Calculated properties

Q: What does PET-OMAD-S (machine-learned potential) give for stannite-type Cu2HgSiTe4?
A: The unit cell volume (Z = 2) is 440.2 Å³ and the volume per atom is 27.51 Å³.

Q: What does r²SCANh give for Cu16In7Al8SbSe16S16 in No. 1?
A: The unit cell volume (64 atoms) is 1371 Å³.